First-principles data

| formula | symmetry | functional | calculated VBM–CBM gap [eV] |
|---|---|---|---|
| Ba2TiSe5 | #14 | HSE06 | 2.30 |